Q: What does r²SCAN give for Zr2YLa in P4mm, #99?
A: The n(La 5d) per atom summed over filled states is 2.5, the La 5d-band center vs. E_F (occupied states) is -1.14 eV, the n(La 4f) per atom summed over filled states is 0.1, the La 4f-band center vs. E_F (occupied states) is -0.69 eV, the n(Y 4d) per atom summed over filled states is 2.0 and the Y 4d-band center vs. E_F (occupied states) is -1.01 eV.

Task: estimate the r²SCAN result for tantalum on the zirconium site in Mo2TiZrSi4 in Pmm2, #25 (on 1 of 4 sublattice sites).
Answer: substitutional energy 0.1 eV

Q: What does HSE06+SOC give for holes in the valence band of NbSe2Br2 in P-1, #2?
A: The maximum PF/τ at 300 K is 9.5 ×10¹⁰ W/(m K² s), the maximum PF/τ at 600 K is 16 ×10¹⁰ W/(m K² s) and the maximum PF/τ at 900 K is 17 ×10¹⁰ W/(m K² s).

Q: What does PET-MAD-S 1.6 (machine-learned potential) give for MgSiAs2 in Pna21, #33?
A: The B_0 is 61 GPa.